SrMgZnSi₂ in P4₂/mmc, tetragonal / r2SCAN / unit cell volume: 206.9 Å³ / number of atoms in the cell: 10
SrC3 in Immm / r2SCAN+rVV10 / cell volume: 220.5 Å³ / number of formula units Z: 4 / volume per atom: 13.78 Å³
Ti₂P in Pnma, orthorhombic / r2SCAN / unit cell volume (12 atoms): 176.4 Å³ / volume per atom: 14.70 Å³
BaMgAu₄In₂ in R3̄m, rhombohedral / r2SCAN / unit cell volume (hexagonal axes): 558.2 Å³ / number of formula units Z: 3
HfWSiGe in Pmmm, orthorhombic / PET-OMAD-S (machine-learned potential) / unit cell volume: 64.57 Å³ / number of atoms in the cell: 4
Mg₃Cu₂Pb in P4/mmm, tetragonal / LDA / conventional cell volume: 107.5 Å³ / number of formula units Z: 1 / volume per atom: 17.91 Å³
Li2CdThTe4 in P2/m / PBEsol / volume of the unit cell (8 atoms): 222.5 Å³
Ru₁₂AlSi₃ in P4/mmm, tetragonal / r2SCAN / unit-cell volume: 214.0 Å³ / number of atoms in the cell: 16
Mn2NiAs in F-43m / PET-OMat-S (machine-learned potential) / cell volume V: 196.2 Å³ / number of formula units Z: 4
InFeCrO₄ in R3m, rhombohedral / MACE-MPA-0 (machine-learned potential) / cell volume (hexagonal axes): 264.1 Å³ / number of formula units Z: 3 / volume per atom: 12.57 Å³
Li₂Ti₄N₅ in P3̄m1, trigonal / r2SCAN / cell volume V: 200.6 Å³ / number of atoms in the cell: 22
Be in P6₃/mmc, hexagonal / LDA / conventional cell volume: 15.26 Å³ / number of atoms in the cell: 2 / volume per atom: 7.628 Å³
Te in Pmma / r2SCAN / unit cell volume: 131.1 Å³ / number of atoms in the cell: 4 / volume per atom: 32.76 Å³
CaTi₂Te₅ in C2/m, monoclinic / r2SCAN / unit cell volume: 4715 Å³ / number of atoms in the cell: 160
GaAl₂SbP₂ in P3m1, trigonal / PBEsol / cell volume (Z = 1): 138.4 Å³
GdV2Fe10 in Immm / PBE+U / unit-cell volume: 337.5 Å³ / number of atoms in the cell: 26